DFT results

r²SCAN+rVV10 gives NaTlRuBr6 (C2) a net magnetic moment of 0.00 μB/formula unit. r2SCAN predicts that Ta6W7InSb2 (P4/mmm) has a total magnetic moment per formula unit of 0.00 μ_B. r²SCAN+U predicts that Co₄B₆O₁₃ (I4̄3m) has a magnetic moment per formula unit of 0.00 μB. LDA (VWN) gives UFe2P2 (P4/nmm) a magnetic moment per formula unit of 0.00 μB. r²SCAN+U predicts that CuCo₂O₄H (P321) has a magnetic moment of 0.00 μB/formula unit. PBEsol gives CuRhCo₁₂Pd₂ (Imm2) (remark: another spin order may be lower) a net moment of 21.74 μB/formula unit. r2SCAN gives KPd₂Ge₂ (I4/mmm) a total spin moment of 0.00 μB per formula unit. PBEsol predicts that La₂FeNiO₆ (R3̄) has a total spin moment per formula unit of 4.0 μB. r2SCAN gives Li₄CaBi₂ (R3̄m) a net magnetic moment of 0.00 μB/formula unit. r²SCAN+rVV10 gives Mg3I2Cl4 (Cmce) a total magnetic moment of 0.00 μB per formula unit. PBEsol gives NaBa₄B₃N₆ (Im3̄m) a total spin moment per formula unit of 0.00 μB. r²SCAN+U predicts that WO₂ (P6₃/mmc) has a total spin moment of 0.00 μB/formula unit. r2SCAN gives KY2PS2 (P-3m1) a net magnetic moment of 0.00 μB per formula unit. PBE+U gives Heusler TmAg₂In (remark: other calculations of this phase find no net moment) a magnetic moment of 1.40 μB/formula unit. r2SCAN predicts that Mg₁₂Cu₂Zn₇ (P3̄) has a net moment of 0.00 μB/formula unit. r2SCAN gives MoCoB₄ (P6̄m2) a total magnetic moment of 0.00 μB/formula unit.